DFT results

1. La4NiPt3Si4 in C2, at 0.5 GPa: PBEsol lowest zone-center optical phonon frequency (negative if imaginary) 62.18 cm^-1
2. ZnPtAl5 in P4/mmm: PBEsol lowest zone-center optical phonon frequency (negative if imaginary) 83.87 cm^-1, ab-plane electron-phonon resistivity at 300 K 12.43 uOhm cm, ρ_ph(300 K) along c 16.32 uOhm cm, electron-phonon mass enhancement parameter λ 0.658, conduction-electron mean free path at 300 K 7.057 nm